At the r²SCAN+rVV10 level, KPbRhBr6 (potassium lead rhodium bromide) (P-31c) shows a V_zz at the Rh nucleus of 0.84 ×10²¹ V/m², an EFG asymmetry parameter η at the Rh site of 0.00, a V_zz at the Br nucleus of 35.2 ×10²¹ V/m², an EFG asymmetry parameter η at the Br site of 0.56, an absolute value of the nuclear quadrupole coupling constant of bromine of 263 MHz and a highest pure quadrupole resonance frequency of bromine of 138 MHz.
According to r²SCAN+rVV10, C23H14O3 (P-1) has an electron effective mass of 21.00 m0.
According to r2SCAN, Zr2Bi intermetallic (C2/m) has a real permittivity ε′ at 633 nm of 7.6 and an imaginary relative permittivity (2nk) at 633 nm of 24.
At the r2SCAN level, GdPt2AlSi (gadolinium platinum aluminum silicide) (P4/nmm) shows a closest Pt–Si contact distance of 2.36 Å, a closest Pt–Al contact distance of 2.54 Å and a closest Gd–Pt contact distance of 3.17 Å.
At the r²SCAN + SOC level, Ag2CdSiTeSe3 (Cm) (remark: The undoped crystal's own electrons and holes change the coefficient by 10 μV/K or more up to 10¹⁸ per cm³ at 600 K and up to 10¹⁹ at 900 K, and the second set's often at heavier doping and lower temperature too. Those values, of which some even have their sign reversed, hang on the gap, and on giving electrons and holes the same relaxation time. r2SCAN usually makes a gap too narrow. HSE06 gives these bands a gap of 1.20 eV) shows an intrinsic Seebeck coefficient at 600 K with DOS scattering of -543 uV/K and an intrinsic Seebeck coefficient at 900 K with DOS scattering of -348 uV/K.
According to r2SCAN, Sr4ZrN4 (strontium zirconium nitride) (P-1) has an elastic stiffness C45 of 6.4 GPa, an elastic stiffness C46 of -3.6 GPa and an elastic stiffness C56 of 0.3 GPa.
At the r2SCAN level, Pt4Ge3Si (Pm) shows a partial DOS of Pt 5d states at E_F per eV and Pt atom of 0.19, a partial DOS of Ge 4s states at E_F per eV and Ge atom of 0.075, a partial DOS of Ge 4p states at E_F per eV and Ge atom of 0.17 and a partial DOS of Si 3p states at E_F per eV and Si atom of 0.15.
According to r²SCAN + SOC, Mn3Rh5 intermetallic (Amm2) has a magnetic hardness parameter κ of 1.75, a BH_max limit of 25 kJ/m³ and a spin magnetization of 0.35 T.